tetragonal MnNi6Ge in P4/mmm; r²SCAN; interband ε2 (0.5 eV) 56; interband ε2 (0.75 eV) 41; interband ε2 (1 eV) 40; interband ε2 (1.25 eV) 34; interband ε2 (1.5 eV) 32; interband ε2 (2 eV) 29
tetragonal Hf2Ni2Pd in P4/mbm; r²SCAN; states at Fermi level with spin-orbit coupling 0.60 per eV per atom
cubic CuPd5Te8 in F-43m; r2SCAN+rVV10; permittivity at 633 nm (ε1) -3.2; permittivity at 633 nm (ε2) 17
monoclinic Ti2AsF in Pc; r2SCAN+rVV10; density 5.18 g/cm³; energy above competing phases 101 meV/atom; cohesive energy 5.25 eV/atom; states at Fermi level 0.53 per eV per atom
rhombohedral Ba2BiGaO6 in R-3m; r2SCAN shifted to the HSE06 gap; refractive index at long wavelengths 2.09; electronic permittivity 4.37; refractive index at 589 nm 2.20; birefringence at long wavelengths 0.007; birefringence at 589 nm 0.009; onset of direct absorption at 1 per μm 2.59 eV
monoclinic VOF2 in Cc; r2SCAN+U; largest spin moment within a sphere 0.74 μB; best other order less best altermagnet -0.2 meV per magnetic atom
monoclinic C19H15N3OS in P21; r2SCAN+rVV10; energy above hull 248 meV/atom; cohesive energy 5.17 eV/atom; density 1.40 g/cm³
tetragonal Y9Mg5Rh4 in P4/mmm; r²SCAN; elastic constant (C11) 79.5 GPa; elastic constant (C12) 45.5 GPa; elastic constant (C13) 48.4 GPa; elastic constant (C33) 90.3 GPa; elastic constant (C44) 39.6 GPa; elastic constant (C66) 29.3 GPa